DFT results

r2SCAN+D3(BJ) gives triclinic C<sub>7</sub>H<sub>10</sub>N<sub>2</sub>O<sub>2</sub> in P-1, no. 2 (remark: doubtful: two programs disagree under rVV10) a volume of the conventional unit cell (Z = 2) of 345.6 Å³.

r2SCAN gives trigonal RuCoNiSi<sub>6</sub> in P3m1, no. 156 a cell volume of 120.4 Å³ and a number of formula units Z of 1.